| Compound | Symmetry | Method | Result |
|---|---|---|---|
| C<sub>7</sub>H<sub>9</sub>LiO<sub>9</sub>S | P-1 | r²SCAN+rVV10 | unsigned quadrupole coupling constant (QCC) of S 3.23 MHz; highest nuclear quadrupole resonance frequency of sulfur 1.62 MHz |
| PdPt2In2 | C2/c | r2SCAN | unsigned quadrupole coupling constant (QCC) of In 90.2 MHz; highest nuclear quadrupole resonance frequency of indium 14.0 MHz |
| Pt<sub>2</sub>ZnAl | I4/mmm | r2SCAN | unsigned quadrupole coupling constant (QCC) of Al 3.35 MHz; highest nuclear quadrupole resonance frequency of aluminum 1.01 MHz |
| Ca2Pd3In | R-3m | r2SCAN | unsigned quadrupole coupling constant (QCC) of Pd 160 MHz; highest nuclear quadrupole resonance frequency of palladium 46.5 MHz; V<sub>zz</sub>(In) -11.4 ×10²¹ V/m²; η of the EFG at In 0.00; unsigned quadrupole coupling constant (QCC) of In 213 MHz; highest nuclear quadrupole resonance frequency of indium 35.5 MHz |
| KAmGeS<sub>4</sub> | P2<sub>1</sub> | r²SCAN+rVV10 | unsigned quadrupole coupling constant (QCC) of Ge 12.7 MHz; highest nuclear quadrupole resonance frequency of germanium 2.04 MHz |
| TlCaIO<sub>6</sub> | P-31c | r2SCAN | unsigned quadrupole coupling constant (QCC) of O 8.43 MHz; highest nuclear quadrupole resonance frequency of oxygen 2.35 MHz |
| Rb<sub>2</sub>CuMgCl<sub>5</sub> | Cmc2<sub>1</sub> | r²SCAN+rVV10 | unsigned quadrupole coupling constant (QCC) of Mg 4.68 MHz; highest nuclear quadrupole resonance frequency of magnesium 1.30 MHz |
| Ba<sub>2</sub>MnGaSe<sub>5</sub> | Cmc2<sub>1</sub> | r²SCAN+rVV10 | unsigned quadrupole coupling constant (QCC) of Ga 18.0 MHz; highest nuclear quadrupole resonance frequency of gallium 8.99 MHz |
| MgCo3In2 | P4/mmm | r2SCAN | unsigned quadrupole coupling constant (QCC) of In 27.3 MHz; highest nuclear quadrupole resonance frequency of indium 4.28 MHz |
| Sr2Pd3Au | R-3m | r2SCAN | unsigned quadrupole coupling constant (QCC) of Pd 189 MHz; highest nuclear quadrupole resonance frequency of palladium 56.5 MHz |
| Ba<sub>6</sub>Pd<sub>2</sub>Ge | Fmmm | r²SCAN+rVV10 | unsigned quadrupole coupling constant (QCC) of Ge 12.9 MHz; highest nuclear quadrupole resonance frequency of germanium 1.98 MHz |
| ScInAl<sub>2</sub> | P4/mmm | r2SCAN | unsigned quadrupole coupling constant (QCC) of In 169 MHz; highest nuclear quadrupole resonance frequency of indium 28.2 MHz; V<sub>zz</sub>(Al) 2.01 ×10²¹ V/m²; η of the EFG at Al 0.23; unsigned quadrupole coupling constant (QCC) of Al 7.12 MHz; highest nuclear quadrupole resonance frequency of aluminum 2.11 MHz |
| La<sub>2</sub>Pd<sub>3</sub>GaAl<sub>4</sub> | P-4m2 | r2SCAN | unsigned quadrupole coupling constant (QCC) of Ga 31.1 MHz; highest nuclear quadrupole resonance frequency of gallium 15.6 MHz |
| CoMn<sub>3</sub>O<sub>8</sub> | R-3m | r²SCAN+U+rVV10 | unsigned quadrupole coupling constant (QCC) of Mn 18.3 MHz; highest nuclear quadrupole resonance frequency of manganese 5.47 MHz |
| TiMnRh<sub>6</sub> | P4/mmm | r2SCAN | unsigned quadrupole coupling constant (QCC) of Mn 4.43 MHz; highest nuclear quadrupole resonance frequency of manganese 1.33 MHz |
| BaCuZn | C2/m | r2SCAN | unsigned quadrupole coupling constant (QCC) of Cu 22.6 MHz; highest nuclear quadrupole resonance frequency of copper 12.5 MHz; V<sub>zz</sub>(Zn) 4.38 ×10²¹ V/m²; η of the EFG at Zn 0.30; unsigned quadrupole coupling constant (QCC) of Zn 12.9 MHz; highest nuclear quadrupole resonance frequency of zinc 3.81 MHz |
| LiGa(SeO<sub>4</sub>)<sub>2</sub> | C2/m | r2SCAN | unsigned quadrupole coupling constant (QCC) of Ga 14.2 MHz; highest nuclear quadrupole resonance frequency of gallium 7.23 MHz; V<sub>zz</sub>(Se) -6.36 ×10²¹ V/m²; η of the EFG at Se 0.38 |
| FrAgO | I4/mmm | r²SCAN+rVV10 | unsigned quadrupole coupling constant (QCC) of O 5.47 MHz; highest nuclear quadrupole resonance frequency of oxygen 1.63 MHz |
| ZrIrPtCu | Pmmm | r2SCAN | unsigned quadrupole coupling constant (QCC) of Cu 12.9 MHz; highest nuclear quadrupole resonance frequency of copper 6.53 MHz |
| RbCaSbS<sub>4</sub> | P2<sub>1</sub>/m | r²SCAN+rVV10 | unsigned quadrupole coupling constant (QCC) of Ca 1.80 MHz; highest nuclear quadrupole resonance frequency of calcium 0.356 MHz; V<sub>zz</sub>(Sb) -2.12 ×10²¹ V/m²; η of the EFG at Sb 0.98; unsigned quadrupole coupling constant (QCC) of Sb 27.8 MHz; highest nuclear quadrupole resonance frequency of antimony 7.39 MHz |
| BaSrReN<sub>3</sub> | P6<sub>3</sub>/mmc | r2SCAN | unsigned quadrupole coupling constant (QCC) of Sr 72.8 MHz; highest nuclear quadrupole resonance frequency of strontium 12.1 MHz; V<sub>zz</sub>(Re) 77.6 ×10²¹ V/m²; η of the EFG at Re 0.00; unsigned quadrupole coupling constant (QCC) of Re 3638 MHz; highest nuclear quadrupole resonance frequency of rhenium 1092 MHz |
| La<sub>2</sub>Pt<sub>4</sub>Ga<sub>3</sub>As | P-4m2 | r2SCAN | unsigned quadrupole coupling constant (QCC) of As 46.1 MHz; highest nuclear quadrupole resonance frequency of arsenic 23.0 MHz |
| VAsP | C2/m | r2SCAN | unsigned quadrupole coupling constant (QCC) of As 47.7 MHz; highest nuclear quadrupole resonance frequency of arsenic 24.6 MHz; V<sub>zz</sub>(P) -6.65 ×10²¹ V/m²; η of the EFG at P 0.76 |
| RbIF<sub>8</sub> | P4/nmm | r2SCAN | unsigned quadrupole coupling constant (QCC) of I 51.3 MHz; highest nuclear quadrupole resonance frequency of iodine 15.4 MHz |